First-principles data

With r2SCAN, we obtain for InPd<sub>2</sub>Au (space group P-3m1, #164) a lowest optical-branch frequency at the BZ center (negative for an imaginary mode) of 65.78 cm-1, a phonon contribution to the basal-plane electrical resistivity at 300 K of 10.17 micro-ohm cm, a c-axis electron-phonon resistivity at 300 K of 9.443 micro-ohm cm, a λ<sub>e</sub>-ph of 0.303 and an electron mean free path (EMFP) at 300 K of 13.47 nm.
Calculations on SnGeSi2O8 (space group Pm) with rigid-ion Morse (force field) yield a lowest optical-branch frequency at the BZ center (negative for an imaginary mode) of -100.2 cm-1.
Calculations on YGa<sub>2</sub>ScN<sub>4</sub> (space group Cmmm, #65) with MACE-MPA-0 (machine-learned potential) yield a lowest optical-branch frequency at the BZ center (negative for an imaginary mode) of -256.6 cm-1.
Calculations on vacancy-ordered double perovskite Cs<sub>2</sub>TeI<sub>6</sub> (under 1.5 GPa) with PBEsol yield a lowest optical-branch frequency at the BZ center (negative for an imaginary mode) of 15.25 cm-1.
With SevenNet-0 (machine-learned potential), we obtain for fluorite-type LaH<sub>2</sub> (space group Fm-3m, #225) (biaxial ε<sub>∥</sub> = +2%, (001) plane) a lowest optical-branch frequency at the BZ center (negative for an imaginary mode) of 586.1 cm-1.
Calculations on rock-salt TaC (space group Fm-3m, #225) (biaxial ε<sub>∥</sub> = -0.8%, (001) plane) with MACE-MPA-0 (machine-learned potential) yield a lowest optical-branch frequency at the BZ center (negative for an imaginary mode) of 444.8 cm-1.
With PBEsol, we obtain for NbW<sub>2</sub>CN<sub>2</sub> (space group P3m1, #156) a lowest optical-branch frequency at the BZ center (negative for an imaginary mode) of 115.5 cm-1, a phonon contribution to the basal-plane electrical resistivity at 300 K of 23.79 micro-ohm cm, a c-axis electron-phonon resistivity at 300 K of 28.09 micro-ohm cm, a λ<sub>e</sub>-ph of 0.514 and an electron mean free path (EMFP) at 300 K of 6.266 nm.
With PET-OMat-S (machine-learned potential), we obtain for GaAl2P2Sb (space group P3m1) a lowest optical-branch frequency at the BZ center (negative for an imaginary mode) of 56.99 cm-1.
With PBEsol, we obtain for Zn2SeTe (space group P-4m2) (+2% uniaxial strain along [001]) a lowest optical-branch frequency at the BZ center (negative for an imaginary mode) of 60.71 cm-1, an average lattice thermal conductivity at 300 K of 12.08 W m-1 K-1, an in-plane (⊥ c) lattice thermal conductivity at 300 K of 12.18 W m-1 K-1, a κ<sub>L</sub> along the c axis at 300 K of 11.88 W m-1 K-1 and a mean κ<sub>lat</sub> of the monoisotopic crystal at T = 300 K of 12.54 W m-1 K-1.
With PBEsol, we obtain for LaRbO<sub>2</sub> (space group R-3m, #166) (under 2.5 GPa) a lowest optical-branch frequency at the BZ center (negative for an imaginary mode) of 68.93 cm-1, an average lattice thermal conductivity at 300 K of 5.612 W m-1 K-1, an in-plane (⊥ c) lattice thermal conductivity at 300 K of 6.842 W m-1 K-1, a κ<sub>L</sub> along the c axis at 300 K of 3.151 W m-1 K-1 and a mean κ<sub>lat</sub> of the monoisotopic crystal at T = 300 K of 5.642 W m-1 K-1.
With PET-OMAD-S (machine-learned potential), we obtain for TaHfN<sub>2</sub> (space group P-6m2, #187) a lowest optical-branch frequency at the BZ center (negative for an imaginary mode) of 113.9 cm-1.
Calculations on SiGe (space group Pmma) (+2.4% biaxial strain in the (100) plane, other dimensions held) with PW91 yield a lowest optical-branch frequency at the BZ center (negative for an imaginary mode) of 104.3 cm-1.